Simulation summary

crystal; case; theory; remark; result; experimental value
P6/mmm TaB2(0001) on F-43m ZnSe(110); -; r²SCAN+rVV10 with HSE06 band edges; this method failed a lab check: a barrier's change between two metals on one substrate; "ΦBn 0.217 eV; ΦBp 2.12 eV"; -
Al2Mg2O5 gate dielectric on Ge; -; r²SCAN with hybrid band edges; "a learned potential made the glass; this method failed its lab check"; "conduction-band offset (insulator minus the semiconductor) 2.517 eV; valence-band offset (semiconductor minus the insulator) 3.456 eV"; -
Fm-3m NiSi2 (111) on an I4/mcm AgAuF4 (112) substrate; -; r²SCAN+rVV10 with HSE06 band edges; this method failed a lab check: a barrier's change between two metals on one substrate; "ΦBn 1.17 eV; ΦBp 1.13 eV"; -
I4/mmm Mn2Au (110) on a P-1 Fe3Al2Si3 (001) substrate; -; r²SCAN+rVV10 with HSE06 band edges; this method failed a lab check: a barrier's change between two metals on one substrate; "ΦBn 0.81 eV; ΦBp 0.19 eV"; -
VNi3 on top of InAlAs2 (001); -; r²SCAN with HSE06 band edges; this method failed its lab check; "ΦBn 0.60 eV; ΦBp 0.76 eV"; -
C2/c Pd5B2(100) on P3121 GeO2(10-10); -; r²SCAN+rVV10 with HSE06 band edges; this method failed a lab check: a barrier's change between two metals on one substrate; "ΦBn 2.01 eV; ΦBp 3.42 eV"; -
Pt5Ga3 on 3C-SiC(110); -; r²SCAN with HSE06 band edges; this method failed its lab check; "ΦBn 0.60 eV; ΦBp 1.62 eV"; -
Ru2Si on top of Si (110), with C segregation; -; r²SCAN with HSE06 band edges; this method failed its lab check; "ΦBn 0.64 eV; ΦBp 0.48 eV"; -
R-3m PdCoO2 (0001) on a Pm-3m KZnF3 (100) substrate, fit 3; -; r²SCAN+rVV10 with HSE06 band edges; this method failed a lab check: a barrier's change between two metals on one substrate; "ΦBn 1.97 eV; ΦBp 4.41 eV"; -
Fd-3m HfW2 (100) on a Fm-3m NaCl (100) substrate; -; r²SCAN+rVV10 with HSE06 band edges; this method failed a lab check: a barrier's change between two metals on one substrate; "ΦBn 1.89 eV; ΦBp 4.80 eV"; -
Pb (100)/single-layer α-In2Se3 (octahedral In down); -; r²SCAN+rVV10 with HSE06 band edges; this method failed a lab check: a barrier's change between two contacts, against spectra; "ΦBn -0.446 eV; ΦBp 1.984 eV"; -
Fm-3m Ag(100) on I4/mcm TlInTe2(100); -; r²SCAN+rVV10 with HSE06 band edges; this method failed a lab check: a barrier's change between two metals on one substrate; "ΦBn 0.125 eV; ΦBp 0.788 eV"; -
YIr on diamond(001); -; r²SCAN with HSE06 band edges; this method failed its lab check; "ΦBn 4.66 eV; ΦBp 0.64 eV"; -
In on top of GaN (000-1); -; r²SCAN with HSE06 band edges; this method failed its lab check; "ΦBn 1.64 eV; ΦBp 1.52 eV"; -
Ta5Si3 on top of Si (001), with Ti segregation; -; r²SCAN with HSE06 band edges; this method failed its lab check; "ΦBn 0.45 eV; ΦBp 0.67 eV"; -
Pbcn FeAl3Si2(100) on P21/c ZrO2(110); -; r²SCAN+rVV10 with HSE06 band edges; this method failed a lab check: a barrier's change between two metals on one substrate; "ΦBn 1.17 eV; ΦBp 4.03 eV"; -
PdBi2 on top of 6H-SiC (000-1); -; r²SCAN with HSE06 band edges; this method failed its lab check; "ΦBn 1.03 eV; ΦBp 1.88 eV"; -
P63/mmc Hf (0001) on a F-43m SiGe (110) substrate; -; r²SCAN+rVV10 with HSE06 band edges; this method failed a lab check: a barrier's change between two metals on one substrate; "ΦBn 0.61 eV; ΦBp 0.40 eV"; -
ZrBi on top of AlN (10-10); -; r²SCAN with HSE06 band edges; this method failed its lab check; "ΦBn 2.31 eV; ΦBp 3.30 eV"; -
P6422 TaSi2 (0001) on an I222 Ag2BaSnSe4 (010) substrate; -; r²SCAN+rVV10 with HSE06 band edges; this method failed a lab check: a barrier's change between two metals on one substrate; "ΦBn 0.640 eV; ΦBp 0.232 eV"; -
TiS2/single-layer MoSe2; -; r²SCAN+rVV10 with HSE06 band edges; this method failed a lab check: a barrier's change between two contacts, against spectra; "ΦBn 1.72 eV; ΦBp 0.0847 eV"; -
Ti3Ir on top of CdS (0001); -; r²SCAN with HSE06 band edges; this method failed its lab check; "ΦBn -0.78 eV; ΦBp 2.95 eV"; -
substitutional Zr on the Co site at the CoSi2(111)/Si(111) interface, type B orientation; 1.95×10¹⁴ cm⁻²; hybrid DFT (HSE06); "another sort of site lies lower; a lone dopant may differ; an idealized interface; the same calculation in r2SCAN failed its lab check"; "Schottky barrier height for electrons, φBn 0.71 eV; Schottky barrier height to p-type material, φBp 0.45 eV"; -
Sb on top of GaSb (110); -; r²SCAN with HSE06 band edges; "this method failed a lab check: a barrier's change between two contacts on one III–V crystal; this method failed a lab check: a barrier's change between two nitrides or other such compounds on Si or Ge"; "ΦBn 0.17 eV; ΦBp 0.37 eV"; Sb on GaSb: Schottky barrier for electrons = 0.42 eV (300 K, n-type, highest reported value)